First-principles data

We ran r2SCAN on Na3BiBO7P (space group P21/m) and found that its energy above hull is 28 meV/atom, its cohesive energy is 4.89 eV/atom, its density is 4.15 g/cm³ and its formation energy with spin-orbit coupling is -2.161 eV/atom.

We ran r2SCAN on CoMnYSi2 (space group I-4m2) and found that its unscreened plasma energy of free electrons is 3.19 eV, its least unscreened plasma energy over polarisations is 2.83 eV, its lowest plasmon is 17.01 eV, its sunlight absorbed by an opaque piece is 48 %, its daylight through a 10 nm film is 29 % and its width of hyperbolic range is 0.00 eV.

We ran HSE06 on RuTi3S6 (space group R-3) and found that its calculated band gap is 0.0 eV.

When ScCeSrO4 (space group Cmc21) is calculated with r²SCAN+U shifted to the HSE06 gap, the refractive index at 589 nm (along a) is 1.92, the refractive index at 589 nm (along b) is 1.97 and the refractive index at 589 nm (along c) is 1.96.